Formula, Functional, Remark, Result
PtTeSe on MoSeS, r2SCAN+rVV10 with HSE06 band edges, this method failed a lab check: barrier for holes, hole barrier from MoSeS into PtTeSe -0.624 eV
MgCl₂/MoTe₂ vdW heterojunction, r2SCAN+rVV10 with HSE06 band edges, this method failed a lab check: barrier for holes, hole barrier from MoTe₂ into MgCl₂ 4.18 eV
SnO/MoₓW₁₋ₓSe₂ (x = 0.5) vdW heterojunction, r2SCAN+rVV10 with HSE06 band edges, this method failed a lab check: barrier for holes, hole barrier from Mo₀.₅W₀.₅Se₂ into SnO 0.731 eV
WSi₂N₄/MoSeS vdW heterojunction, r2SCAN+rVV10 with HSE06 band edges, this method failed a lab check: barrier for holes, hole barrier from MoSeS into WSi₂N₄ -0.615 eV
HgI2 on In2Se3-tet, r2SCAN+rVV10 with HSE06 band edges, this method failed a lab check: barrier for holes, hole barrier from In₂Se₃-tet into HgI₂ 0.952 eV
MoₓW₁₋ₓS₂ (x = 0.75)/SnSe₂ vdW heterojunction, r2SCAN+rVV10 with HSE06 band edges, this method failed a lab check: barrier for holes, hole barrier from SnSe₂ into Mo₀.₇₅W₀.₂₅S₂ -0.351 eV
MoTeS/ZrS₂ vdW heterojunction, r2SCAN+rVV10 with HSE06 band edges, this method failed a lab check: barrier for holes, hole barrier from ZrS₂ into MoTeS -0.734 eV
CdBr₂/MoTe₂ vdW heterojunction, r2SCAN+rVV10 with HSE06 band edges, this method failed a lab check: barrier for holes, hole barrier from MoTe₂ into CdBr₂ 2.83 eV
MoSeTe/WS₂ vdW heterojunction, r2SCAN+rVV10 with HSE06 band edges, this method failed a lab check: barrier for holes, hole barrier from WS₂ into MoSeTe -0.805 eV